1. ordered LaRu₂Si₁.₅Ge₀.₅N [Amm2]: r2SCAN meta-GGA mean nearest-neighbor distance d_NN(Ge) 1.853 Å